Crystal; Space group; Theory; Result; measured
alpha-GeTe; R3m; r2SCAN+rVV10; "calculated density 6.12 g/cm³; cohesive energy per atom 3.33 eV per atom"; density 6.14 g/cm³, cohesive energy 589 kJ/mol (heats of formation)
C4H4N2Br2; P-1, #2; r2SCAN+D4; "calculated density 2.47 g/cm³; energy relative to competing phases 331 meV per atom"; -